First-principles data

the (132) Cd$_{2}$InAsS$_{2}$ surface (Imm2) was studied in r²SCAN, where its surface energy equals 0.49 J/m².
the (110) ordered Mg$_{0.5}$Hg$_{0.5}$Se surface (I-42d) (8.5 Å thick film) was studied in r²SCAN, where its surface energy equals 0.34 J/m².